Q: What does PET-OMat-S (machine-learned potential) give for La1 Ni2 Si1 Zn1 (I4mm)?
A: The unit cell volume is 169.9 Å³ and the number of formula units Z is 2.